Calculated properties

| compound | symmetry | system | theory | theoretical band gap [eV] |
|---|---|---|---|---|
| CdInAsS | R3m | - | B3PW91 | 1.07 |
| Ba2Ge3O8 | P-3 | - | HSE06 | 5.08 |
| Nb₂MoSe₂S₄ | Cm | - | r2SCAN+rVV10 | 0.00 |
| ordered Sn₀.₄Ge₀.₆Se₀.₄Te₀.₂S₀.₄ | Cm | - | MS1 | 0.43 |
| SrSiₓGe₁₋ₓO₃ (x = 0.75) | C2/c | disordered solid solution | HSE06 | 5.93 |
| Sc₅Si₃C | P6₃/mcm | - | r2SCAN+rVV10 | 0.00 |
| CsUH₂Cl₈ | P1̄ | - | HSE06 | 3.76 |
| La₄ZnAl₂ | R3̄m | (101̄1) slab, film 8.9 angstroms in thickness | PBEsol | 0.00 |